Computed values

formula  symmetry  theory  TCR at room temperature [% per K]  electrical resistivity at 77 K [μΩ cm]  8 nm wire resistivity at room temperature along the best of three axes [μΩ cm]  electronic mean free path λ at room temperature weighted by contribution to the current [nm]  Drude scattering time τ at room temperature [fs]  κe (Wiedemann–Franz, 300 K) [W/mK]
Y2CuAuAl6  P4mm, no. 99  PBEsol with spin–orbit coupling  0.37  2.8  40  14  18  41
CaMg2Zn9  R-3m, no. 166  r2SCAN  0.36  2.5  31  11  12  49
Mg2Ga5  I4/mmm  r2SCAN  0.36  2.9  33  13  12  43
V2CAs MAX phase  -  r2SCAN  0.44  2.0  32  4.4  10  25
ScNiC2  P4/nmm, no. 129  r2SCAN  0.45  2.6  46  4.9  10  23
La2Pd6Zn  P-3m1, no. 164  r2SCAN  0.35  2.5  17  19  26  57
Sc4AsTe3  Cmmm, no. 65  PBEsol with spin–orbit coupling  0.36  6.6  54  5.6  12  18
Zr6Ni16Ge7  Fm-3m, no. 225  r2SCAN  0.37  9.7  100  3.9  18  10
SrMg2Pt  Cmcm, no. 63  PBEsol with spin–orbit coupling  0.36  3.9  25  10  16  34
NiSbSe  P213  r2SCAN  0.36  4.9  71  9.8  18  23
ordered Zr0.125Ti0.875N  Fm-3m, no. 225  r2SCAN  0.43  1.7  25  3.4  4.6  36
LiRhIn2  Fm-3m, no. 225  r2SCAN  0.35  1.7  20  11  11  84
Sc6S5  C2/m, no. 12  r2SCAN  0.38  7.6  94  5.0  13  11
SrRh2B2  Fddd  r2SCAN  0.43  3.9  50  12  24  20
hexagonal ScRuSi  -  r2SCAN  0.40  8.7  42  4.1  9.3  8.3
keithconnite (Pd20Te7)  -  PBEsol  0.34  21  120  2.9  8.6  7.5